Computed values

[r²SCAN+U] Bi2InCrO6 (P21/c, #14): quadrupole coupling size (In) = 49.2 MHz, highest NQR line (In) = 7.66 MHz, field gradient Vzz (Cr) = 0.64 ×10²¹ V/m², field gradient's asymmetry (Cr) = 0.59, quadrupole coupling size (Cr) = 2.34 MHz, highest NQR line (Cr) = 1.23 MHz
[r²SCAN] V3CoNi2 (P4/mmm, #123): quadrupole coupling size (Ni) = 6.71 MHz, highest NQR line (Ni) = 3.35 MHz
[r²SCAN+U] MgCoCm2O6 (P21/c, #14): quadrupole coupling size (Co) = 145 MHz, highest NQR line (Co) = 30.9 MHz
[r²SCAN+U] MgZnMoO4 (Imma, #74): quadrupole coupling size (Zn) = 5.00 MHz, highest NQR line (Zn) = 1.40 MHz, field gradient Vzz (Mo) = 14.3 ×10²¹ V/m², field gradient's asymmetry (Mo) = 0.53, quadrupole coupling size (Mo) = 7.60 MHz, highest NQR line (Mo) = 2.17 MHz